When Heusler Ni2TaAl is calculated with r2SCAN, the net moment is 0.00 μB/formula unit.
When monoclinic ErWO4Cl [C2/m, #12] is calculated with r2SCAN (remark: 4f moments left out), the net moment is 0.00 μB/formula unit.
We ran r2SCAN on triclinic LaSm2Th4N7 [P1, #1] (remark: 4f moments left out) and found that its net moment is 0.00 μB/formula unit.
We ran r2SCAN on Ti5Cu [Cmmm] and found that its net moment is 0.00 μB/formula unit.